Calculated properties

Sr$_2$CuO$_3$ (Immm, no. 71)
functional: rev-vdW-DF2
volume of the conventional unit cell: 174.2 Å³
number of formula units Z: 2

Sc3InO6 (Pc)
functional: MACE-MPA-0 (machine-learned potential)
volume of the conventional unit cell (Z = 2): 237.4 Å³